Simulation summary

OsSbSe (P21/c)
functional: r2SCAN + spin-orbit coupling
spin-splitting energy ΔE (VB): 0.00 meV
coefficient α of the SOC-induced valence-band spin splitting: 0.00 eV Å
conduction-band spin splitting: 0.00 meV
spin-splitting coefficient α_CB: 0.00 eV Å